Simulation summary

Crystal & Space group & Case & Method & Remark & Result \\
\hline
La2WO6 & Pmn21 & Yb on La's site, site 2a at 0 0.04 0 & DFT-HSE06 & - & transition level above valence band (+1/0) 0.81 eV; transition level below conduction band (+1/0) 3.53 eV; transition level above valence band (0/-1) 4.24 eV; transition level below conduction band (0/-1) 0.10 eV \\
Cu$_2$MoO$_4$ & Fddd, no. 70 & missing O atom & DFT-HSE06 & - & transition level above valence band (0/-1) 1.79 eV; transition level below conduction band (0/-1) 0.75 eV \\
GeSi$_3$O$_8$ & P3$_2$21, no. 154 & H in an interstitial position & DFT-HSE06 & - & transition level above valence band (+1/-1) 4.67 eV; transition level below conduction band (+1/-1) 2.30 eV \\
Ge$_2$SeS & P2$_1$/m, no. 11 & missing S atom & r2SCAN+rVV10 with HSE06 band edges & - & transition level above valence band (+2/0) 0.39 eV; transition level below conduction band (+2/0) 1.15 eV \\
PdGeSeS2 & C2/m & Se vacancy & r2SCAN+rVV10 with HSE06 band edges & further charges may be stable & transition level above valence band (0/-1) 1.58 eV; transition level below conduction band (0/-1) 0.46 eV; transition level above valence band (-1/-2) 1.80 eV; transition level below conduction band (-1/-2) 0.25 eV \\
Ag$_2$Al$_2$TeSe$_3$ & C2, no. 5 & H in an interstitial position & r2SCAN+rVV10 with HSE06 band edges & - & transition level above valence band (+1/-1) 1.15 eV; transition level below conduction band (+1/-1) 1.05 eV \\
BaAl(BO$_3$)F$_2$ & P$\bar{6}$2c, no. 190 & missing B atom & DD-RSH-CAM & further charges may be stable & transition level above valence band (+2/+1) 3.44 eV; transition level below conduction band (+2/+1) 7.51 eV; transition level above valence band (+1/-1) 4.97 eV; transition level below conduction band (+1/-1) 5.98 eV; transition level above valence band (-1/-3) 6.32 eV; transition level below conduction band (-1/-3) 4.64 eV \\
RbLuO$_2$ & R$\bar{3}$m, no. 166 & F on the O site & DFT-HSE06 & further charges may be stable & transition level above valence band (+1/0) 4.98 eV; transition level below conduction band (+1/0) 0.04 eV \\
SnS$_2$ & R$\bar{3}$m, no. 166 & interstitial Sn & r2SCAN+rVV10 with HSE06 band edges & further charges may be stable & transition level above valence band (+4/+2) 1.60 eV; transition level below conduction band (+4/+2) 0.66 eV \\
Zr2Pt2GaSb & I-42d & N on Sb's site & DD-RSH-CAM & - & transition level above valence band (0/-1) 0.70 eV; transition level below conduction band (0/-1) 0.52 eV; transition level above valence band (-1/-2) 0.98 eV; transition level below conduction band (-1/-2) 0.24 eV; transition level above valence band (-2/-3) 1.06 eV; transition level below conduction band (-2/-3) 0.16 eV \\
SbAsSe$_3$ & Pnma, no. 62 & Se antisite on the Sb site & DFT-HSE06 & further charges may be stable & transition level above valence band (+1/-1) 0.43 eV; transition level below conduction band (+1/-1) 0.50 eV \\
InGa7O12 & P-1 & interstitial Ga & DD-RSH-CAM & - & transition level above valence band (+3/+1) 4.94 eV; transition level below conduction band (+3/+1) 0.47 eV \\